Simulation summary

actinium tribromide in P6₃/m was studied in r2SCAN+D4, where its unit cell volume equals 266.7 Å³, its number of formula units Z equals 2 and its volume per atom equals 33.34 Å³. Within GGA-PBE, Ga₃SbAs₂ in P3m1 is found to have a unit cell volume of 154.8 Å³ and a number of atoms in the cell of 6. PtCd₃Se₃Te in P4/mmm was studied in RPBE, where its unit cell volume equals 196.6 Å³ and its number of atoms in the cell equals 8. AlB2-type molybdenum diboride was studied in GGA-PBE, where its unit cell volume (3 atoms) equals 26.57 Å³. LiScI₄ in P2/m was studied in LDA, where its unit cell volume equals 189.6 Å³, its number of atoms in the cell equals 6 and its volume per atom equals 31.59 Å³. Within r²SCAN, TiNiPt₅ in P4/mmm is found to have a unit cell volume of 108.2 Å³ and a number of atoms in the cell of 7. Within PET-OMAD-S (machine-learned potential), Ba2Cu2STe2 in C2/m is found to have a unit cell volume (Z = 2) of 373.8 Å³. TiPt5 in Cmmm was studied in r²SCAN, where its unit cell volume (Z = 2) equals 181.8 Å³. Within PET-OMat-S (machine-learned potential), RuTiS₄ in Cmmm is found to have a unit cell volume (12 atoms) of 224.4 Å³. rhombohedral arsenic tritelluride was studied in optB86b-vdW, where its unit cell volume (hexagonal axes, Z = 3) equals 421.9 Å³. Within r2SCAN+rVV10, C4H6CdClN2O4P in P-1 is found to have a unit cell volume of 407.7 Å³, a number of formula units Z of 2 and a volume per atom of 10.73 Å³. Within SevenNet-0 (machine-learned potential), Mg₃ZnS₄ in Cmmm is found to have a unit cell volume of 280.5 Å³ and a number of formula units Z of 2.